Computed values

Formula  Space group  Method  Remark  Result
tetragonal Al4 Ga1 La2 Pt3  #115  DFT (r2SCAN)  -  quadrupole coupling size (Ga) 37.1 MHz; highest NQR line (Ga) 18.5 MHz
tetragonal Ca1 Mg1 Rb2 Sb2  #115  DFT-LDA  without LO-TO splitting  top optical phonon 229 cm-1
tetragonal Ga4 La2 Mg1 Rh3  #115  DFT (r2SCAN)  -  states at the Fermi level per eV per atom of its element (La 5d) 0.84; states at the Fermi level per eV per atom of its element (La 4f) 0.11; states at the Fermi level per eV per atom of its element (Rh 4d) 0.63; states at the Fermi level per eV per atom of its element (Ga 4s) 0.055; states at the Fermi level per eV per atom of its element (Ga 4p) 0.68
Ca5Al2P6  Pbam  DFT (r2SCAN)  -  electronic permittivity 8.41; ionic permittivity 7.15; refractive index 2.90; birefringence 0.127; reflectance below the gap 0.237; electronic polarisability 48.5 Å³ per formula unit
XA-type Fe₂CoSi  -  DFT (r2SCAN)  -  energy of formation -0.32 eV/atom
orthorhombic Er1 Ni1 Si3  #65  DFT (r2SCAN)  -  mean Bader charge (Er) 1.59 e; mean Bader charge (Ni) -1.04 e; mean Bader charge (Si) -0.18 e
Li2PaSnCl8  P-1  hybrid DFT (HSE06)  -  calculated least direct gap 3.30 eV
cubic Ge1 Si7  #215  DFT (r2SCAN)  -  rms displacement along one axis at 298 K (Ge) 0.077 Å; rms displacement along one axis at 298 K (Si) 0.078 Å